First-principles data

At the r²SCAN shifted to the HSE06 gap level, Sr2C3 (space group Fdd2) shows a calculated offset of the absorption onset above the band gap of 0.56 eV, a photon energy at which the direct absorption coefficient reaches 10 μm⁻¹ of 2.46 eV, a direct-transition absorption coefficient α(589 nm) of 0.00 per μm and an ideal PCE at 0.5 μm absorber thickness (direct transitions only) of 12.1 %.